Computed values

According to Boltzmann equation in PET-MAD, on a structure that the potential relaxed and DFT didn't, TiGeO4 (space group Cmmm) (temperature: 300, grain: 20) has a mean lattice thermal conductivity in grains of 20 nm at 300 K by the Boltzmann equation in a learned potential of 8.64 W/(m K).